Compound  Symmetry  Case  Functional  Remark  Result
Al2O3  R-3c  C migration by the vacancy mechanism, corundum, on O's site, paired with a vacancy of O, charge 0  HSE06 hybrid DFT  -  E_mig for 3D diffusion 2.88 eV; highest solute-jump saddle-point energy Esp 2.88 eV
LiPaNS  R-3m  -  HSE06 hybrid DFT  -  largest absolute integrated magnetization in any Pa atomic sphere 0.52 μ_B
Sc3AgGa3  C2/m  -  r2SCAN meta-GGA  -  μ_0M_s 0.020 T; spin polarization at the Fermi level 22 %
NaYRuH6  F-43m  biaxially strained by -2.4% in the (111) plane, cell otherwise fixed  DFT (PBEsol)  -  min. optical phonon freq. at Γ (imag. as negative) 182.4 cm⁻¹; ε∞ (isotropic average) 5.658; directionally averaged long-wavelength refractive index 2.379; optical anisotropy Δn (ne − no) -0.005
Ag2CrF7  C2/c  -  r2SCAN + SOC  -  spin magnetization 0.09 T
Na4LiNi5O10  C2/m  -  r2SCAN+U  -  E_above_hull 13 meV per atom; calculated density 4.78 g/cm^3
TiPdAu6  C2/m  -  HSE06 hybrid DFT  -  calculated energy band gap 0.00 eV
MgBeSn2P4  I-4  -  perturbation theory (r2SCAN)  -  ion-clamped dielectric constant passed to AMSET 9.2
Ca7TiN6  Ibam  -  r2SCAN meta-GGA  without LO-TO splitting  highest-frequency Γ mode without LO–TO splitting 750 cm⁻¹
BaCuSF  P4/nmm  F interstitial (F_i), defect formation energy minimized over growth conditions  r2SCAN with HSE06 band edges  further charges may be stable  formation energy at the VBM for charge state -1 2.01 eV
Ba2CrTaS6  Fm-3m  -  r2SCAN meta-GGA  -  abs(m_spin) on Cr (SOC) 2.66 μ_B
Sb8Se3  R-3m  -  r2SCAN+rVV10  -  density of electronic states at εF 0.058 per eV per atom
Sb-Se-Te-Ge glass (25 at.% Se, 23 at.% Te and 18 at.% Ge, balance Sb)  -  -  r2SCAN+rVV10  a learned potential made the glass  mass density (ρ) 5.531 g/cm^3; E 26.011 GPa; ⟨CN⟩ 2.847; avg. bond length 2.717 Å; energy of formation ΔEf -0.037 eV atom⁻¹
Mg2VO4  C2/m  -  MACE-MPA-0 (machine-learned potential)  -  min. optical phonon freq. at Γ (imag. as negative) -65.42 cm⁻¹
Mn2Fe3Ni3  P-4m2  -  r2SCAN meta-GGA  -  shear modulus of elasticity 71 GPa; E 185 GPa
Tl2CuSnCl6  Fm-3m  -  r2SCAN+rVV10  -  DOS at the Fermi level (SOC included) 0.12 per eV per atom
Pd6Cu5In  Cmmm  -  r2SCAN meta-GGA  -  real dielectric function ε1(633 nm) -9.9; imaginary part of the relative permittivity at 633 nm 18
Li2CrCl4  C2/m  -  r2SCAN+U  -  magnitude of CQ(Cr) 22.7 MHz; maximum chromium nuclear quadrupole resonance (NQR) frequency 11.4 MHz
CsKMnBr4  P21/m  -  r2SCAN+U+rVV10  -  electron effective mass along the b axis 0.42 mₑ; me* (22° from [101]) 0.46 mₑ; effective mass of electrons in the [10−1] direction 0.56 mₑ
CoAu3(NH3)6(CN)6·2H2O  P-1  -  r2SCAN+rVV10  -  EFG Vzz (Co) 0.87 ×10²¹ V/m²; electric field gradient asymmetry η at the cobalt nucleus 0.68; magnitude of CQ(Co) 8.85 MHz; maximum cobalt nuclear quadrupole resonance (NQR) frequency 1.80 MHz; EFG Vzz (O) -14.0 ×10²¹ V/m²; electric field gradient asymmetry η at the oxygen nucleus 0.84
Mg2Cr3VS8  R-3m  -  r2SCAN meta-GGA  -  max. phonon frequency 412 cm⁻¹; highest Γ-point LO phonon wavenumber 403 cm⁻¹; average phonon frequency 251 cm⁻¹; Debye temperature θD from the average phonon frequency 482 K; maximum phonon gap width Δω_max 13 cm⁻¹; vibrational energy at 0 K 46.7 meV per atom
KTmS2  R-3m  p-type conduction  HSE06 hybrid DFT  -  maximum PF/τ at 300 K 12 ×10¹⁰ W/(m K² s); maximum PF/τ at 600 K 26 ×10¹⁰ W/(m K² s); maximum PF/τ at 900 K 43 ×10¹⁰ W/(m K² s)
KOF  I4mm  -  r2SCAN+rVV10  -  formation enthalpy -1.24 eV atom⁻¹
CuGeSe3  P21/m  -  HSE06 hybrid DFT  -  calculated energy band gap 0.00 eV